MACE-MPA-0 (machine-learned potential) run on CaNiCN [No. 129] finished: elastic constant C44 = 77.01 GPa, Poisson's ratio (Hill average) = 0.280, longitudinal speed of sound in a polycrystal = 6.911 km/s, transverse speed of sound in a polycrystal = 3.821 km/s, elastic Debye temperature = 562.2 K
MACE-MPA-0 (machine-learned potential) run on BaNiRhP2 [No. 119] finished: elastic constant C44 = 32.71 GPa, Poisson's ratio (Hill average) = 0.285, longitudinal speed of sound in a polycrystal = 4.313 km/s, transverse speed of sound in a polycrystal = 2.366 km/s, elastic Debye temperature = 291.0 K
MACE-MPA-0 (machine-learned potential) run on Mg2Y3Li [No. 123] finished: elastic constant C44 = 32.67 GPa, Poisson's ratio (Hill average) = 0.231, longitudinal speed of sound in a polycrystal = 4.584 km/s, transverse speed of sound in a polycrystal = 2.710 km/s, elastic Debye temperature = 297.9 K
PET-OMat-S (machine-learned potential) run on Pd2AuIn [No. 123] finished: elastic constant C44 = 63.68 GPa, Poisson's ratio (Hill average) = 0.343, longitudinal speed of sound in a polycrystal = 3.957 km/s, transverse speed of sound in a polycrystal = 1.937 km/s, elastic Debye temperature = 251.3 K
MACE-MPA-0 (machine-learned potential) run on Bi2RuAlO6 [No. 148] finished: elastic constant C44 = 48.12 GPa, Poisson's ratio (Hill average) = 0.318, longitudinal speed of sound in a polycrystal = 4.461 km/s, transverse speed of sound in a polycrystal = 2.304 km/s, elastic Debye temperature = 334.9 K
SevenNet-0 (machine-learned potential) run on YRh2AlGe [No. 129] finished: elastic constant C44 = 17.28 GPa, Poisson's ratio (Hill average) = 0.436, longitudinal speed of sound in a polycrystal = 4.582 km/s, transverse speed of sound in a polycrystal = 1.545 km/s, elastic Debye temperature = 200.1 K
SevenNet-0 (machine-learned potential) run on BaRuO4 [I41/a] (remark: not the ground state) finished: elastic constant C44 = 19.12 GPa, Poisson's ratio (Hill average) = 0.351, longitudinal speed of sound in a polycrystal = 4.035 km/s, transverse speed of sound in a polycrystal = 1.933 km/s, elastic Debye temperature = 249.6 K
PET-OMAD-S (machine-learned potential) run on BaInSiH [No. 156] finished: elastic constant C44 = 36.38 GPa, Poisson's ratio (Hill average) = 0.215, longitudinal speed of sound in a polycrystal = 4.142 km/s, transverse speed of sound in a polycrystal = 2.497 km/s, elastic Debye temperature = 291.2 K